Simulation summary

r²SCAN run on CuAl2PN4 in Pnma, (210) surface finished: γ_surf = 1.8 J/m²
r²SCAN run on orthorhombic InCo5Y12 in Immm (remark: metallic, and in good metals electrons carry most of the heat) finished: bulk/shear modulus ratio = 1.80, longitudinal speed of sound = 4.19 km/s, transverse sound velocity = 2.37 km/s, mean sound speed = 2.63 km/s, ΘD = 269 K, lower limit of lattice thermal conductivity = 0.58 W/(m K)
r2SCAN+U run on orthorhombic CoCs2O3 in Cmce finished: elastic constant C11 = 94.0 GPa, elastic constant C12 = 16.4 GPa, elastic constant C13 = 19.1 GPa, elastic constant C22 = 45.4 GPa, elastic constant C23 = 18.3 GPa, elastic constant C33 = 48.5 GPa
HSE run on V5Ni in Cmmm finished: calculated band-gap energy = 0.0 eV
r2SCAN+rVV10 shifted to the HSE06 gap run on tetragonal AlGaCu2Te4 in I-4 finished: calculated E_onset − Eg = 0.19 eV, optical absorption edge at 10 μm⁻¹ (direct transitions only) = 2.33 eV, α at 589 nm (direct transitions only) = 4.1 per μm, ideal solar cell efficiency for a 0.5 μm thick absorber with direct absorption only = 23.8 %
rev-vdW-DF2 run on ZrMoSe2Te2 in P-3m1 finished: volume = 25 Å3/atom
r²SCAN run on orthorhombic CuPd3Ca3 in Cmcm finished: Im ε_inter at ħω = 0.5 eV = 37, Im ε_inter at ħω = 0.75 eV = 30, Im ε_inter at ħω = 1 eV = 36, Im ε_inter at ħω = 1.25 eV = 21, Im ε_inter at ħω = 1.5 eV = 14, Im ε_inter at ħω = 2 eV = 12
r2SCAN+U run on triclinic V3WP6O24 in P1 finished: conduction-band effective mass at 17° from [1−1−1] = 20 mₑ, conduction-band effective mass at 16° from [110] = 22 mₑ, electron effective mass along a direction 22° from the reciprocal axis c* = 33 mₑ
r2SCAN with HSE06 band edges run on BaTa2O6 in P-31m, F on O's site finished: (0/+) level relative to the valence band maximum = 4.71 eV, (0/+) level's depth below the conduction band minimum = 1.22 eV, (−/0) level relative to the valence band maximum = 4.76 eV, (−/0) level's depth below the conduction band minimum = 1.18 eV
r²SCAN run on Ca3AsCl3 in Pm-3m finished: volume = 27 Å3/atom
r2SCAN and r2SCAN+rVV10 run on rhombohedral Al2Zn3Te6 in R3 finished: high-frequency dielectric constant = 7.38, ε_ionic = 2.50, refractive index n = 2.72, Δn = 0.042, reflectivity below the band gap = 0.213, electronic contribution to the polarizability = 53.2 Å³ per formula unit
SevenNet-0 (machine-learned potential) run on BaNi2Ti2O7 in I4/mmm (remark: not the ground state) finished: lowest optical phonon frequency at Γ (imaginary shown as negative) = -225.9 1/cm
r2SCAN+rVV10 run on monoclinic SrSb2S4 in P21/c finished: formation energy = -1.0 eV per atom
r²SCAN run on Be3Ir/amorphous HfO2 stack (remark: a learned potential made the glass) finished: vacuum WF of the gate electrode with the dielectric removed = 3.943 eV, unrelaxed work of separation = 3.764 J/m²
TM run on ZrTi2InB in P4/mmm finished: volume = 17 Å3/atom
r²SCAN run on hexagonal ZnAuZr in P-6m2 finished: shear modulus = 52.9 GPa, Young's modulus of elasticity = 140 GPa, Poisson's ratio ν = 0.32, density = 11.1 g/cm^3, inverse volume compressibility = 128 GPa, elastic anisotropy (universal index) = 0.73